DFT results

r2SCAN+rVV10 predicts that triclinic C10H10Cl6OZr (P-1) has a quadrupole coupling size (O) of 8.22 MHz and a highest NQR line (O) of 2.32 MHz.
DFT (r2SCAN) predicts that rhombohedral magnesium zirconate (R3c) has a quadrupole coupling size (Zr) of 23.4 MHz, a highest NQR line (Zr) of 7.02 MHz, a field gradient Vzz (O) of -1.65 ×10²¹ V/m², a field gradient's asymmetry (O) of 0.10, a quadrupole coupling size (O) of 1.02 MHz and a highest NQR line (O) of 0.305 MHz.
DFT (r2SCAN) predicts that tetragonal Al1 Si1 Sr1 (I4_1md) has a quadrupole coupling size (Al) of 2.49 MHz, a highest NQR line (Al) of 0.667 MHz, a field gradient Vzz (Si) of -1.99 ×10²¹ V/m² and a field gradient's asymmetry (Si) of 0.84.
DFT (r2SCAN) gives LaNiSb (P63/mmc) a quadrupole coupling size (Ni) of 20.1 MHz, a highest NQR line (Ni) of 10.1 MHz, a field gradient Vzz (Sb) of -4.48 ×10²¹ V/m², a field gradient's asymmetry (Sb) of 0.00, a quadrupole coupling size (Sb) of 58.8 MHz and a highest NQR line (Sb) of 17.7 MHz.
DFT (r2SCAN) predicts that rhombohedral Cr3 Mg2 S8 Sc1 (R-3m) has a quadrupole coupling size (Sc) of 5.58 MHz, a highest NQR line (Sc) of 1.20 MHz, a field gradient Vzz (Cr) of 1.25 ×10²¹ V/m², a field gradient's asymmetry (Cr) of 0.25, a quadrupole coupling size (Cr) of 4.53 MHz and a highest NQR line (Cr) of 2.29 MHz.
DFT (r2SCAN) gives SrSbTeO6 (P-31c) a quadrupole coupling size (O) of 5.86 MHz and a highest NQR line (O) of 1.59 MHz.
DFT (r2SCAN) predicts that monoclinic K2 Li2 Se4 Zr1 (C2/m) has a quadrupole coupling size (Li) of 0.028 MHz, a highest NQR line (Li) of 0.016 MHz, a field gradient Vzz (Zr) of -3.93 ×10²¹ V/m², a field gradient's asymmetry (Zr) of 0.41, a quadrupole coupling size (Zr) of 16.7 MHz and a highest NQR line (Zr) of 4.86 MHz.
DFT (r2SCAN) predicts that TiCo2Au (P4/mmm) has a quadrupole coupling size (Co) of 10.5 MHz and a highest NQR line (Co) of 2.24 MHz.
DFT (r2SCAN) predicts that Cu2BeSnS4 (I-42m) has a quadrupole coupling size (Be) of 0.014 MHz, a highest NQR line (Be) of 0.007 MHz, a field gradient Vzz (Sn) of 5.89 ×10²¹ V/m², a field gradient's asymmetry (Sn) of 0.00, a field gradient Vzz (S) of 11.8 ×10²¹ V/m² and a field gradient's asymmetry (S) of 0.34.
r2SCAN+U+rVV10 gives rhombohedral Br8 Co1 Li3 Na3 (R-3m) a quadrupole coupling size (Li) of 0.0081 MHz, a highest NQR line (Li) of 0.0044 MHz, a field gradient Vzz (Co) of 7.69 ×10²¹ V/m², a field gradient's asymmetry (Co) of 0.00, a quadrupole coupling size (Co) of 78.1 MHz and a highest NQR line (Co) of 16.7 MHz.
r2SCAN+rVV10 gives monoclinic C12H11ClN2O8 (C2/c) a quadrupole coupling size (Cl) of 0.484 MHz and a highest NQR line (Cl) of 0.251 MHz.
DFT (r2SCAN) gives rhombohedral F12 Pt1 Rb2 Zn3 (R-3m) a quadrupole coupling size (Zn) of 25.3 MHz and a highest NQR line (Zn) of 7.54 MHz.
r2SCAN+rVV10 predicts that monoclinic C10H10ClNO4 (P2_1/m) has a quadrupole coupling size (Cl) of 69.1 MHz and a highest NQR line (Cl) of 34.6 MHz.
DFT (r2SCAN) predicts that cubic Ga4 Pt4 Sr3 (I-43m) has a quadrupole coupling size (Ga) of 44.3 MHz and a highest NQR line (Ga) of 22.1 MHz.
DFT (r2SCAN) gives orthorhombic Ru1 Sc1 Zr2 (Immm) a quadrupole coupling size (Zr) of 31.6 MHz, a highest NQR line (Zr) of 9.33 MHz, a field gradient Vzz (Ru) of -7.90 ×10²¹ V/m², a field gradient's asymmetry (Ru) of 0.72, a quadrupole coupling size (Ru) of 87.8 MHz and a highest NQR line (Ru) of 24.3 MHz.
DFT (r2SCAN) predicts that tetragonal Al1 Ca2 Pd3 Si4 (P-4m2) has a quadrupole coupling size (Al) of 3.95 MHz and a highest NQR line (Al) of 1.18 MHz.